G₀W₀@r2SCAN predicts that trigonal In$_{2}$TeO$_{6}$ (space group P321, no. 150) has a computed smallest direct gap from G₀W₀, neglecting the electron–hole interaction of 3.74 eV.